First-principles data

MnRhPt2 in P4/mmm by r2SCAN meta-GGA => shear modulus G 108 GPa, modulus of elasticity 280 GPa, Poisson's ratio 0.29, calculated density 15.6 g cm⁻³, hydrostatic bulk modulus 224 GPa, elastic anisotropy index Aᵁ 0.43
Dy$_3$Ni$_6$Al$_2$ in Im$\bar{3}$m, #229 by r2SCAN meta-GGA => real permittivity ε′ at 633 nm -15, ε″(633 nm) 33
amorphous Ge39Sb21Se24S16 by r2SCAN with HSE06's shift (remark: a learned potential made the glass; this method failed a lab check: Tauc gap, between like materials) => calculated Tauc gap 0.663 eV
NaCe2Ag3S6 in C2/m by r2SCAN shifted to the HSE06 gap => calculated blueshift of the absorption onset from the bandgap 0.07 eV, direct optical absorption onset E$_{onset}$ at 10 μm⁻¹ 1.65 eV, optical absorption coefficient for vertical transitions at a wavelength of 589 nm 31 per μm, theoretical maximum power conversion efficiency of a 0.5 μm thick solar cell from direct absorption 30.7 %